Simulation summary

N12 predicts that MgCu2GeTe4 [I-42m] has a volume of the conventional unit cell of 448.4 Å³ and a number of atoms in the cell of 16. GFN1-xTB (tight binding) gives AlGaInP3 [P3m1] a unit cell volume (Z = 1) of 139.3 Å³. PBE predicts that Ru2Sm [Fd-3m] has a volume of the conventional unit cell of 442.1 Å³, a number of formula units Z of 8 and a volume per atom of 18.42 Å³. revTPSS gives Pd(IO3)2 [Pbca] a cell volume of 546.8 Å³ and a number of atoms in the cell of 36. r2SCAN+rVV10 predicts that Cl4CsCuHg [P21/m] has a volume of the unit cell (Z = 2) of 370.2 Å³. HSE06 predicts that In2O8SnTe [Cmmm] has a unit cell volume (Z = 2) of 296.0 Å³ and a volume per atom of 12.33 Å³. HSE06 predicts that B2PbS4 [I422] has a unit cell volume (14 atoms) of 270.2 Å³ and a volume per atom of 19.30 Å³. r2SCAN+rVV10 gives O9S2U [P-1] a unit cell volume of 329.8 Å³, a number of atoms in the cell of 24 and a volume per atom of 13.74 Å³. r2SCAN+rVV10 predicts that Pt2Se3Te [P2/m] has a unit-cell volume (12 atoms) of 264.7 Å³. r2SCAN gives fluorite-type platinum dialuminide [Fm-3m] a volume of the unit cell of 205.8 Å³ and a number of formula units Z of 4. PET-OMat-S (machine-learned potential) predicts that wurtzite magnesium selenide [P63mc] has a unit cell volume of 107.8 Å³ and a number of formula units Z of 2. r2SCAN gives Sc6MgZnN2 [R32] a cell volume (hexagonal axes) of 531.1 Å³ and a number of atoms in the cell of 30. r2SCAN+rVV10 predicts that LaPdSi [I41md] has a unit cell volume (Z = 4) of 266.1 Å³. r2SCAN gives CmBO3 [Pnma] a unit cell volume (20 atoms) of 232.4 Å³ and a volume per atom of 11.62 Å³. r2SCAN predicts that HfN2O4TiY2 [C2] has a unit cell volume of 246.0 Å³ and a number of formula units Z of 2. r2SCAN gives Cu2GeSeTe2 [Imm2] a cell volume of 302.4 Å³ and a number of formula units Z of 2. PBE+D3(BJ) gives spinel Lu2MgS4 a volume of the conventional unit cell (56 atoms) of 1296 Å³. PBEsol gives CdCu4Sn [C2/m] a unit-cell volume of 174.3 Å³ and a number of formula units Z of 2. revPBE+D3 gives cubic Laves phase LaRu2 a unit cell volume (24 atoms) of 438.0 Å³. r2SCAN+rVV10 gives In4Se [I4/m] a volume of the conventional unit cell (Z = 2) of 254.3 Å³. PBEsol gives MoNbTaW [Pmmm] a unit cell volume of 65.58 Å³ and a number of formula units Z of 1. r2SCAN+rVV10 predicts that Hf2MgNa2Te6 [C2/m] has a cell volume V (22 atoms) of 665.7 Å³. r2SCAN gives Fe9Ge2Zn [P-3m1] a volume of the conventional unit cell of 144.2 Å³ and a number of atoms in the cell of 12. PBEsol predicts that rock-salt hafnium nitride [Fm-3m] has a cell volume (Z = 4) of 90.99 Å³ and a volume per atom of 11.37 Å³.